Computed values

[MS2] Ca2CdZnZr2Ti2O12 [P42, tetragonal]: unit-cell volume = 464.4 Å³, number of formula units Z = 2, volume per atom = 11.61 Å³